Simulation summary

SrAlCmO4 [I4mm]; r2SCAN meta-GGA; O 2p orbital occupancy per atom 5.1; O 2p-band center vs. VBM (occupied states) -2.34 eV
cubic perovskite PaBaO3; r2SCAN meta-GGA; shear modulus 56 GPa; Young's modulus (Y) 145 GPa
BiLa6As3P2 [C2/m]; HSE06 hybrid DFT; calculated energy gap 0.00 eV
chalcopyrite MgSiAs2 [I-42d]; HSE06 hybrid DFT; formation energy from the elements -0.39 eV per atom
C4H7N8NaO3 [P-1]; r2SCAN+rVV10 shifted to the HSE06 gap; refractive index at 589 nm for light polarized at 6° to a 1.48; RI (λ = 589 nm, close to the ac-plane normal) 1.85; index of refraction at 589 nm for light polarized 17° from the c-axis 1.95
MgAu5Ag2 [I4/mmm]; GGA-PBEsol; bulk modulus K 142 GPa
Sn2GeS3 [C2/c], on the lattice of Sn2GeSe3; HSE06 hybrid DFT; calculated minimum direct energy gap 0.470 eV
CaAl2Ge2 [P-3m1]; HSE06 hybrid DFT; calculated energy gap 0.00 eV
tetragonal TiSnO3; HSE06+BSE; 589 nm refractive index with excitonic contributions included 2.675
La4Sb2O [P21/m]; r2SCAN+rVV10; shortest La–O bond length 2.33 Å; shortest La–Sb bond length 3.22 Å
Sn2S3Se [P-1], +1.6% biaxial strain in the (100) plane, other dimensions held; r2SCAN+D3(BJ)-ATM; energy difference ΔE with respect to the unstrained lattice 5.885 meV per atom; mean in-plane normal stress in the tension-positive convention 2.327 GPa
NbP2Se6 [P1]; r2SCAN+rVV10; valence band edge splitting ΔEv between spin channels 0.72 eV; conduction band edge splitting ΔEc between spin channels 0.16 eV
Cr2YLaO8 [I-4m2]; r2SCAN+U; electric field gradient (EFG) Vzz at lanthanum nuclei 1.18 ×10²¹ V/m²; La-site field-gradient asymmetry parameter 0.00; absolute value of eQV_zz/h at the lanthanum nucleus 5.87 MHz; highest NQR transition frequency for La 1.26 MHz; electric field gradient (EFG) Vzz at yttrium nuclei 1.01 ×10²¹ V/m²; Y-site field-gradient asymmetry parameter 0.00
monoclinic BiBa2SbO6, (0 1 0) face, 6.0 Å film; GGA-PBEsol; surface ionisation energy 5.24 eV
Nb2V2C3 [C2/m]; r2SCAN meta-GGA; average phonon frequency of the Nb atoms 207 cm-1; average phonon frequency of the V atoms 291 cm-1; average phonon frequency of the C atoms 618 cm-1
Rb5BiO4F2 [Amm2]; r2SCAN+rVV10 shifted to the HSE06 gap; direct absorption edge (α = 1 μm⁻¹) 3.79 eV; calculated E_onset − Eg 0.07 eV; direct absorption edge (α = 10 μm⁻¹) 4.07 eV; direct contribution to the absorption coefficient at 589 nm 0.00 per μm; ideal solar cell efficiency for a 0.5 μm thick absorber with direct absorption only 0.3 %